DFT results

Calculations on Au2Dy2In (P4/mbm, No. 127) with r2SCAN yield a wavelength (dip in reflectance) of 530 nm and a reflectance (dip in reflectance) of 45 %.
Calculations on Au2GeSnSr (P4/nmm, No. 129) with r2SCAN yield a wavelength (dip in reflectance) of 580 nm and a reflectance (dip in reflectance) of 43 %.
Calculations on CPtTi3 (Cmcm, No. 63) with r2SCAN yield a wavelength (dip in reflectance) of 460 nm and a reflectance (dip in reflectance) of 43 %.
With r2SCAN, we obtain for CrFe (P4/nmm, No. 129) a wavelength (dip in reflectance) of 500 nm and a reflectance (dip in reflectance) of 55 %.
Calculations on GeTi2 (P-62m, No. 189) with r2SCAN yield a wavelength (dip in reflectance) of 490 nm and a reflectance (dip in reflectance) of 41 %.
With r2SCAN, we obtain for BaOs2P2 (I4/mmm, No. 139) a wavelength (dip in reflectance) of 420 nm and a reflectance (dip in reflectance) of 34 %.
With r2SCAN, we obtain for AgGeHf (I4/mmm, No. 139) a wavelength (dip in reflectance) of 420 nm and a reflectance (dip in reflectance) of 42 %.
With r2SCAN+rVV10, we obtain for CuZnTe2 (R3m) a wavelength (dip in reflectance) of 610 nm and a reflectance (dip in reflectance) of 3 %.
With r2SCAN, we obtain for LaNi2As2 (I4/mmm) a wavelength (dip in reflectance) of 550 nm and a reflectance (dip in reflectance) of 39 %.
Calculations on PbTcO3 (Fd-3m) with r2SCAN yield a wavelength (dip in reflectance) of 580 nm and a reflectance (dip in reflectance) of 17 %.
Calculations on Ca4Ge2Sn5 (P2/m, No. 10) with r2SCAN yield a wavelength (dip in reflectance) of 530 nm and a reflectance (dip in reflectance) of 48 %.
Calculations on Al2Cu3La (Cmcm, No. 63) with r2SCAN yield a wavelength (dip in reflectance) of 650 nm and a reflectance (dip in reflectance) of 52 %.
With r2SCAN, we obtain for BaHg (Pm-3m, No. 221) a wavelength (dip in reflectance) of 400 nm and a reflectance (dip in reflectance) of 51 %.
Calculations on fluorite-type thulium dihydride with r2SCAN yield a wavelength (dip in reflectance) of 650 nm and a reflectance (dip in reflectance) of 1 %.
Calculations on Y3Ir2PtIn3 (P-62m) with r2SCAN yield a wavelength (dip in reflectance) of 590 nm and a reflectance (dip in reflectance) of 40 %.
Calculations on CuNb2Ni (P4/mmm, No. 123) with r2SCAN yield a wavelength (dip in reflectance) of 500 nm and a reflectance (dip in reflectance) of 49 %.
Calculations on BaAu2AlSe4 (I222) with r2SCAN+rVV10 yield a wavelength (dip in reflectance) of 630 nm and a reflectance (dip in reflectance) of 19 %.
With r2SCAN, we obtain for Hf2InRh3 (P4/mmm, No. 123) a wavelength (dip in reflectance) of 520 nm and a reflectance (dip in reflectance) of 38 %.
Calculations on Cr2IrV8 (C2/m, No. 12) with r2SCAN yield a wavelength (dip in reflectance) of 440 nm and a reflectance (dip in reflectance) of 55 %.
With r2SCAN, we obtain for Al2BaMg2 (I4/mmm, No. 139) a wavelength (dip in reflectance) of 480 nm and a reflectance (dip in reflectance) of 48 %.
Calculations on Hf8C4N (R-3m) with r2SCAN yield a wavelength (dip in reflectance) of 540 nm and a reflectance (dip in reflectance) of 43 %.
Calculations on DyIn2Ni (Cmcm, No. 63) with r2SCAN yield a wavelength (dip in reflectance) of 460 nm and a reflectance (dip in reflectance) of 46 %.
Calculations on Ca4ScZn5 (P4/mmm, No. 123) with r2SCAN yield a wavelength (dip in reflectance) of 610 nm and a reflectance (dip in reflectance) of 43 %.
With r2SCAN+rVV10, we obtain for ordered BaRhSn0.5Si0.5 (P4mm, No. 99) a wavelength (dip in reflectance) of 540 nm and a reflectance (dip in reflectance) of 36 %.
Calculations on Ta4NbRh5 (P4/mmm) with r2SCAN yield a wavelength (dip in reflectance) of 740 nm and a reflectance (dip in reflectance) of 50 %.
With r2SCAN+U, we obtain for O8SbSrV2 (C2/m, No. 12) a wavelength (dip in reflectance) of 440 nm and a reflectance (dip in reflectance) of 6 %.
With r2SCAN+rVV10, we obtain for InSb3 (Amm2, No. 38) a wavelength (dip in reflectance) of 690 nm and a reflectance (dip in reflectance) of 67 %.
Calculations on LaSi3Sr (Cmcm, No. 63) with r2SCAN yield a wavelength (dip in reflectance) of 480 nm and a reflectance (dip in reflectance) of 35 %.
Calculations on Cu3MgSi2 (Immm, No. 71) with r2SCAN yield a wavelength (dip in reflectance) of 570 nm and a reflectance (dip in reflectance) of 33 %.
With r2SCAN, we obtain for AgMg3Se4 (Pm-3m) a wavelength (dip in reflectance) of 550 nm and a reflectance (dip in reflectance) of 7 %.
Calculations on AgBaBi2 (P4/nmm, No. 129) with r2SCAN+rVV10 yield a wavelength (dip in reflectance) of 550 nm and a reflectance (dip in reflectance) of 17 %.
With r2SCAN, we obtain for VMnIrAl (F-43m) a wavelength (dip in reflectance) of 460 nm and a reflectance (dip in reflectance) of 60 %.